1. CdS/Hg0.125Zn0.5Mg0.375Se heterojunction on CdS(001): HSE06+SOC CBM of Hg0.125Zn0.5Mg0.375Se relative to CdS 0.401 eV, VBM of CdS relative to Hg0.125Zn0.5Mg0.375Se -0.394 eV, computed energy gap of CdS 2.109 eV, computed energy gap of Hg0.125Zn0.5Mg0.375Se 2.116 eV
2. Hg0.375Cd0.625Se0.5625Te0.4375/CdTe heterojunction on CdTe(001): HSE06+SOC CBM of CdTe relative to Hg0.375Cd0.625Se0.5625Te0.4375 0.839 eV, VBM of Hg0.375Cd0.625Se0.5625Te0.4375 relative to CdTe 0.012 eV, computed energy gap of Hg0.375Cd0.625Se0.5625Te0.4375 0.416 eV, computed energy gap of CdTe 1.266 eV
3. In0.125Ga0.875As/GaP0.5625Sb0.4375 on GaAs(001): HSE06+SOC CBM of GaP0.5625Sb0.4375 relative to In0.125Ga0.875As 0.505 eV, VBM of In0.125Ga0.875As relative to GaP0.5625Sb0.4375 -0.250 eV, computed energy gap of In0.125Ga0.875As 1.089 eV, computed energy gap of GaP0.5625Sb0.4375 1.343 eV
4. Zn0.1875Cd0.3125Mg0.5S/Ge on Ge(110): HSE06+SOC (remark: this method failed a lab check: barrier for electrons) CBM of Ge relative to Zn0.1875Cd0.3125Mg0.5S -0.031 eV
5. Ge0.90625Si0.09375/Si heterojunction on Si(001): HSE06+SOC CBM of Si relative to Ge0.90625Si0.09375 -0.343 eV, VBM of Ge0.90625Si0.09375 relative to Si 0.953 eV, computed energy gap of Ge0.90625Si0.09375 0.513 eV, computed energy gap of Si 1.12 eV
6. β-Ga1.5Al0.5O3/β-In0.25Al0.75GaO3 heterojunction on β-Ga1.5Al0.5O3(−201): a dielectric-dependent hybrid+SOC CBM of β-In0.25Al0.75GaO3 relative to β-Ga1.5Al0.5O3 0.157 eV, computed energy gap of β-Ga1.5Al0.5O3 5.554 eV, computed energy gap of β-In0.25Al0.75GaO3 5.602 eV
7. Ge0.84375Si0.15625/Ge0.21875Si0.78125 heterojunction on Si0.5Ge0.5(001): HSE06+SOC CBM of Ge0.21875Si0.78125 relative to Ge0.84375Si0.15625 -0.446 eV, VBM of Ge0.84375Si0.15625 relative to Ge0.21875Si0.78125 0.522 eV, computed energy gap of Ge0.84375Si0.15625 0.794 eV, computed energy gap of Ge0.21875Si0.78125 0.870 eV
8. β-Al1.25In0.25Ga0.5O3/β-Ga1.75Al0.25O3 heterojunction on β-Ga2O3(010): a dielectric-dependent hybrid+SOC CBM of β-Ga1.75Al0.25O3 relative to β-Al1.25In0.25Ga0.5O3 -0.502 eV, computed energy gap of β-Al1.25In0.25Ga0.5O3 5.919 eV, computed energy gap of β-Ga1.75Al0.25O3 5.240 eV
9. Ga0.75In0.25N/Ga0.25Al0.75N heterojunction on GaN(0001): HSE06+SOC CBM of Ga0.25Al0.75N relative to Ga0.75In0.25N 1.559 eV, computed energy gap of Ga0.75In0.25N 2.295 eV, computed energy gap of Ga0.25Al0.75N 4.544 eV
10. PbZr0.5Sn0.5O3/PbZrO3 on PbZrO3(001): a dielectric-dependent hybrid+SOC (remark: this method failed a lab check: barrier for electrons) CBM of PbZrO3 relative to PbZr0.5Sn0.5O3 0.300 eV